DFT results

At the DFT (PBEsol) level, F substituting for N (site 1 of 2) in Sc10Ge4N3 (I4/mmm) (1 in 6) shows a mean density of states in a window of roughly ±0.4 eV centred on E_F of 0.683 states/eV per atom.

According to HSE06 + SOC, hole-type charge carriers in Cs2KAl3F12 (#166) (remark: The holes are so heavy that they may hop rather than move in bands, which the calculation assumes) has a maximum power factor divided by relaxation time at 300 K of 11 ×10¹⁰ W/(m K² s), a maximum power factor divided by relaxation time at 600 K of 10 ×10¹⁰ W/(m K² s) and a maximum power factor divided by relaxation time at 900 K of 10 ×10¹⁰ W/(m K² s).

At the HSE06 hybrid DFT level, NaLu2NbO6 (R3) (R3 order with 12% unlike pairs) shows a total energy with respect to the R3 configuration with 100% unlike-atom pairs of 142.7 meV/atom.

At the r²SCAN+rVV10 level, Ni3Sn4(001) (C2/m) on BAs(110) (F-43m) (remark: this method failed a lab check: work of separation) shows a work per unit area to separate the interface into two free surfaces of 1.36 J/m^2.

According to BEEF-vdW, a (001) thin film of MnNi2 (~11 Å thick ({100} of the parent cubic lattice), outermost Mn replaced by Co) (remark: doubtful) has a mean density of states in a window of roughly ±0.2 eV centred on E_F of 1.100 states/eV per atom.

According to HSE06 + SOC, HfZrTiNi3PdAs4 (#6) has a S (undoped, τ ∝ 1/DOS, 300 K) of 11 μV K⁻¹, a S (undoped, τ ∝ 1/DOS, 600 K) of 15 μV K⁻¹ and a S (undoped, τ ∝ 1/DOS, 900 K) of 18 μV K⁻¹.

At the vdW-DF-cx level, CsCl-type TlI (Pm-3m) shows a transverse optical phonon frequency at the Γ point of 38.3 cm⁻¹. When it is measured, the zone-centre TO phonon is 52 cm⁻¹ (CsCl type).

At the r²SCAN+rVV10 level, TlSO2Br (#59) shows a distance to the convex hull of 50 meV/atom, a cohesive energy of the solid of 3.54 eV per atom, a crystal density of 5.12 g cm⁻³ and a spin-orbit-corrected formation energy per atom of -0.979 eV per atom.

At the r²SCAN+rVV10 level, Pd16S7(110) (I-43m) on TbHg(110) (Pm-3m) shows a work per unit area to separate the interface into two free surfaces of 3.38 J/m^2, a shortest distance across the interface of 2.62 angstrom and a contact potential across the interface of 1.23 eV.

According to r²SCAN + SOC, holes in Ba2AlTaO6 (Fm-3m) has a Seebeck coefficient (1e+18 cm⁻³ doping, 900 K) of 858 μV K⁻¹, a Seebeck coefficient (1e+19 cm⁻³ doping, 900 K) of 660 μV K⁻¹, a Seebeck coefficient (1e+20 cm⁻³ doping, 900 K) of 461 μV K⁻¹ and a Seebeck coefficient (1e+21 cm⁻³ doping, 900 K) of 264 μV K⁻¹.

According to r2SCAN meta-GGA, Tm2Au (#62) has a Tm 5d PDOS at E_F (states/eV/Tm atom) of 0.81 and an Au 5d PDOS at E_F (states/eV/Au atom) of 0.067.

At the r2SCAN meta-GGA level, Mn24Fe5 (#42) shows a NN Mn–Mn separation of 2.33 angstrom, a d_NN(Mn–Fe) of 2.59 angstrom and a NN Fe–Fe separation of 2.67 angstrom.

According to r2SCAN meta-GGA, La2MgRh4Si3 (#115) has a worst-axis ρ_0λ of 23.6 ×10⁻¹⁶ Ω m².

At the r2SCAN meta-GGA level, CeS2 (cerium disulfide) (#62) (T/K = 600) shows a 3rd-order/2nd-order force ratio in percent for thermal displacements with classical statistics of 24, a 100 × τ_4ph⁻¹/τ_total⁻¹ for heat-carrying modes of 8 and a 100 × κ_C/(κ_P + κ_C) of 16.

According to r2SCAN meta-GGA, Cs3VO2(SO4)2 (P2/c) has an O 2p electron count per atom (filled states) of 4.9 and a centroid of the occupied O 2p PDOS (E_VBM = 0) of -2.54 eV.

According to r2SCAN meta-GGA, a (0001) slab of Y5Si3C (#193) (outermost layer half a plane of Y2C, subsurface Y3Si3) has a specific surface energy of 1.07 J/m^2.